Calculated properties

We ran r²SCAN+rVV10 on C10H2N4O8Pb3 in C2/c and found that its compression modulus is 24 GPa.
We ran r²SCAN+U on elpasolite-type (NH₄)₂NaCrF₆ and found that its compression modulus is 45 GPa.